Computed values

Calculations on orthorhombic Zr$_3$N$_4$ [Pnma] with AMSET without the carriers' screening of phonons (r2SCAN's bands fitted to HSE06's, with spin-orbit coupling) yield a μ$_h$ (AMSET, 600 K) of 12 cm² V⁻¹ s⁻¹, an AMSET power factor S²σ at optimal hole doping at 600 K of 3.5 μW/(cm K²), an AMSET thermopower at 600 K for 10¹⁹ cm⁻³ hole doping of 324 μV K⁻¹, a maximum p-type thermoelectric figure of merit at 600 K (assumed κ$_L$) of 0.17, an AMSET-calculated p-type mobility at 600 K along the axis with the second-highest mobility of 13 cm² V⁻¹ s⁻¹ and an inverse hole lifetime due to polar phonons in the impurity-free crystal at 600 K of 152.2 per ps.